* a-Hf0.68Ba0.19Al0.13O1.04N0.47: r2SCAN+rVV10 (remark: a learned potential made the glass) Cahill-Pohl minimum thermal conductivity at 300 K 0.79 W/(m K), Cahill-Pohl minimum thermal conductivity at high temperature 0.86 W/(m K), longitudinal speed of sound 4.48 km/s, transverse speed of sound 2.35 km/s
* amorphous Zr50La30Hf20 oxide: r2SCAN+rVV10 (remark: a learned potential made the glass) Cahill-Pohl minimum thermal conductivity at 300 K 0.89 W/(m K), Cahill-Pohl minimum thermal conductivity at high temperature 1.0 W/(m K), longitudinal speed of sound 5.08 km/s, transverse speed of sound 2.57 km/s
* a-Se39As32Te29: r2SCAN+rVV10 (remark: a learned potential made the glass; its conductivities tend to be high) Cahill-Pohl minimum thermal conductivity at 300 K 0.24 W/(m K), Cahill-Pohl minimum thermal conductivity at high temperature 0.24 W/(m K), longitudinal speed of sound 2.12 km/s, transverse speed of sound 1.10 km/s
* amorphous HfO2-doped Ta2O5 (19.8 mol% HfO2): r2SCAN+rVV10 (remark: a learned potential made the glass) Cahill-Pohl minimum thermal conductivity at 300 K 0.73 W/(m K), Cahill-Pohl minimum thermal conductivity at high temperature 0.78 W/(m K), longitudinal speed of sound 3.88 km/s, transverse speed of sound 2.14 km/s